YNiIn2 in Cmcm, No. 63, (010) face; PET-MAD; transition-state energy for NH3 dissociation (MLIP energies and geometries): -0.03 eV; adsorption energy of intact NH3 from a machine-learned potential, with geometries optimized by the same potential: -1.13 eV; E_ads(dissociated NH3, adjacent fragments, MLIP//MLIP): -0.95 eV
LaZnSb2 in P4/nmm, (112) surface; PET-MAD; transition-state energy for NH3 dissociation (MLIP energies and geometries): 0.27 eV; adsorption energy of intact NH3 from a machine-learned potential, with geometries optimized by the same potential: -1.03 eV; E_ads(dissociated NH3, adjacent fragments, MLIP//MLIP): 0.04 eV
Na2CuAg3 in P63/mmc, No. 194, (10-10) face; PET-MAD; transition-state energy for NH3 dissociation (MLIP energies and geometries): 0.87 eV; adsorption energy of intact NH3 from a machine-learned potential, with geometries optimized by the same potential: -0.57 eV; E_ads(dissociated NH3, adjacent fragments, MLIP//MLIP): -0.12 eV